nickelphosphide (Ni2FeP)
functional: r2SCAN
conventional cell volume: 352.3 Å³
number of formula units Z: 8

CaCdO2 (P3121)
functional: r2SCAN
conventional cell volume: 194.4 Å³
number of formula units Z: 3
volume per atom: 16.20 Å³

HfSi4C5 (Cm)
functional: HSE06
conventional cell volume: 229.4 Å³
number of formula units Z: 2
volume per atom: 11.47 Å³

MoP2 (P6/mmm)
functional: MS2
conventional cell volume: 41.30 Å³
number of atoms in the cell: 3

lithium niobate-type TiMgO3
functional: MACE-MPA-0 (machine-learned potential)
conventional cell volume (hexagonal axes): 317.9 Å³
number of atoms in the cell: 30

Nb2K3AsSe11 (Cc)
functional: r2SCAN
conventional cell volume (68 atoms): 1964 Å³

Bi2Ca2SrBaO (I4mm)
functional: vdW-DF3-opt2
conventional cell volume (14 atoms): 414.6 Å³

CdZn2S2Te (Imm2)
functional: r2SCAN
conventional cell volume: 290.4 Å³
number of atoms in the cell: 12

SnRb2O3 (Cmcm)
functional: r²SCAN+rVV10
conventional cell volume: 450.5 Å³
number of atoms in the cell: 24

Ag4CaP2 (R-3m)
functional: r2SCAN
conventional cell volume (hexagonal axes, 21 atoms): 395.1 Å³

AuYOS (R-3m)
functional: r2SCAN
conventional cell volume (hexagonal axes): 418.7 Å³
number of formula units Z: 6
volume per atom: 17.45 Å³

Mo14NbCu (Cmmm)
functional: r2SCAN
conventional cell volume: 500.1 Å³
number of atoms in the cell: 32